Simulation summary

[r2SCAN] AgAu6Al2 (Amm2): interband ε2 (3 eV) = 7.0, interband ε2 (5 eV) = 4.4
[r2SCAN] CaSc₂In₂ (P4/mbm): resistivity times mean free path along worst axis = 34.8 ×10⁻¹⁶ Ω m²
[r2SCAN] ordered Ba₂.₅Sr₁.₅Au (Ibam): net moment = 0.01 μB per atom
[r2SCAN] AgCrZrS4 (P2/m), at 300 K: lattice thermal conductivity = 1.3 W/(m K), isotopically pure lattice thermal conductivity = 1.3 W/(m K), lattice thermal conductivity in 100 nm grains = 1.2 W/(m K), lattice thermal diffusivity = 0.70 mm²/s, isochoric heat capacity = 1.84 MJ/(m³ K), heat capacity weighted anharmonic linewidth percent of frequency = 5.1
[HSE06] BaAg3Ge (I4mm), on the lattice of BaAg3Pb: lowest optical phonon at the zone centre (negative if imaginary) = 15.73 cm⁻¹
[MACE-MPA-0 (machine-learned potential)] Ta₃Ru₄Cu (Pmmm), +4.5% uniaxial strain along [001], other dimensions held: lowest optical phonon at the zone centre (negative if imaginary) = 68.72 cm⁻¹
[derived from diffusion Monte Carlo on cohesion (with LDA's fixed nodes) and from the RPA on formation and cohesion (on r²SCAN's orbitals)] MgAl₂SiC₃ (Pnma): shortfall of the RPA's cohesive energy = 0.27 eV per atom
[r2SCAN] HfAu2 (I4/mmm): reflectance (450 nm) = 51 %, reflectance (550 nm) = 47 %, reflectance (633 nm) = 42 %, reflectance (650 nm) = 42 %
[HSE06+SOC] In₀.₅Al₀.₅As₀.₉₃₇₅Sb₀.₀₆₂₅/InAs heterostructure (substrate: AlP₀.₁₈₇₅Sb₀.₈₁₂₅(001)): electron barrier from the first layer into the second = -0.603 eV, hole barrier from the first layer into the second = -0.123 eV, calculated first layer's gap = 1.035 eV, calculated second layer's gap = 0.308 eV
[r²SCAN+SOC] LaYZn2As2O2 (P4mm), holes (remark: The undoped crystal's own electrons and holes change the coefficient by 10 μV/K or more up to 10¹⁸ per cm³ at 900 K, and the second set's often at heavier doping and lower temperature too. Those values hang on the gap, and on giving electrons and holes the same relaxation time. r2SCAN usually makes a gap too narrow. HSE06 gives these bands a gap of 1.49 eV): Seebeck coefficient at 300 K (doping 1e+18 per cm³) = 466 μV/K, Seebeck coefficient at 300 K (doping 1e+19 per cm³) = 281 μV/K, Seebeck coefficient at 300 K (doping 1e+20 per cm³) = 149 μV/K, Seebeck coefficient at 300 K (doping 1e+21 per cm³) = 49 μV/K
[rVV10] Ru₄S₃OCl₄ (P3m1): elastic constant C13 = 23.26 GPa, elastic constant C33 = 42.50 GPa, elastic constant C44 = 8.50 GPa, largest spin moment on one atom = 0.172 μB, Poisson's ratio (Hill average) = 0.322
[r2SCAN] CsPuTaO₆ (Imma): net moment = 0.00 μB per atom
[r²SCAN+rVV10] Tl₂AsF₅ (Cmcm): hole mass (along a) = 1.7 m_e, hole mass (along c) = 2.2 m_e, hole mass (along b) = 6.0 m_e
[r²SCAN+SOC] (001) ZrWGe surface (Pnma), 12.4 Å film: work function = 4.22 eV
[r2SCAN] PrCoSi (P4/nmm): shear modulus = 39 GPa, Young's modulus = 97 GPa
[HSE06] magnesium hafnate (MgHfO₃) (Cmcm): electronic permittivity = 3.80, refractive index = 1.95, birefringence = 0.042, reflectance below the gap = 0.104, electronic polarisability = 6.77 Å³ per formula unit